DFT results

PBEsol run on CoCuAl [F-43m, No. 216] (remark: doubtful) finished: cell volume V (Z = 4) = 164.1 Å³
r2SCAN+rVV10 run on TlAsTe2 [R3m, No. 160] finished: cell volume V (hexagonal axes, 12 atoms) = 365.0 Å³
r²SCAN run on ZrTi2InN [P4/mmm, No. 123] finished: cell volume V = 79.90 Å³, number of atoms in the cell = 5, volume per atom = 15.98 Å³
r2SCAN+rVV10 run on BeB12N2 [R-3m, No. 166] finished: cell volume V (hexagonal axes, Z = 3) = 322.6 Å³, volume per atom = 7.170 Å³
PBEsol run on tantalum arsenide [I41md, No. 109] finished: cell volume V (Z = 4) = 136.8 Å³
PET-OMAD-S (machine-learned potential) run on Pt2Cu [C2/c, No. 15] finished: cell volume V (12 atoms) = 167.4 Å³, volume per atom = 13.95 Å³
HSE06+D3 run on Be2SeS [Imma] finished: cell volume V = 279.5 Å³, number of atoms in the cell = 16
Stillinger-Weber (force field) run on ordered ZnS0.5Se0.5 [Pmc21, No. 26] finished: cell volume V (8 atoms) = 171.8 Å³, volume per atom = 21.48 Å³
r²SCAN run on MnAu6Zn5 [P2/m, No. 10] finished: cell volume V = 189.2 Å³, number of formula units Z = 1, volume per atom = 15.77 Å³
r²SCAN run on Mn2IrCuSb2 [I-42d, No. 122] finished: cell volume V = 452.4 Å³, number of formula units Z = 4, volume per atom = 18.85 Å³
r2SCAN+rVV10 run on CsLi2Sb [R-3m, No. 166] finished: cell volume V (hexagonal axes) = 756.5 Å³, number of formula units Z = 6, volume per atom = 31.52 Å³
mBEEF run on Ta2Hf5 [C2/m, No. 12] finished: cell volume V = 281.4 Å³, number of atoms in the cell = 14
PET-OMAD-S (machine-learned potential) run on tantalum phosphide [I41md, No. 109] finished: cell volume V (Z = 4) = 123.6 Å³
LDA run on thorium oxyselenide [P4/nmm, No. 129] finished: cell volume V = 110.1 Å³, number of formula units Z = 2
r²SCAN run on NbW4Mo [Amm2, No. 38] finished: cell volume V (Z = 2) = 193.7 Å³, volume per atom = 16.15 Å³
MACE-MPA-0 (machine-learned potential) run on KYHf2S6 [Amm2, No. 38] finished: cell volume V = 497.9 Å³, number of atoms in the cell = 20, volume per atom = 24.90 Å³
LDA run on V2RhC [R3m] finished: cell volume V (hexagonal axes, Z = 3) = 131.4 Å³
SCAN run on Na2BaSiS4 [I-42m] finished: cell volume V (16 atoms) = 389.7 Å³
r²SCAN run on Al3GaGeSb2Te [Cm] finished: cell volume V (16 atoms) = 448.9 Å³
r²SCAN run on Pb2SnO6 [P42/mnm, No. 136] finished: cell volume V (18 atoms) = 241.0 Å³, volume per atom = 13.39 Å³
r²SCAN run on Dy2NiGe6 [Cmce, No. 64] finished: cell volume V (72 atoms) = 1350 Å³
HSE06+D3 run on Bi3SbSe2Te4 [Pm, No. 6] finished: cell volume V = 320.9 Å³, number of atoms in the cell = 10, volume per atom = 32.09 Å³
PBEsol run on Y3NbO7 [Pnma, No. 62] finished: cell volume V = 571.9 Å³, number of atoms in the cell = 44, volume per atom = 13.00 Å³
r²SCAN run on wurtzite-stannite Ag2HgSnS4 finished: cell volume V (Z = 2) = 395.7 Å³, volume per atom = 24.73 Å³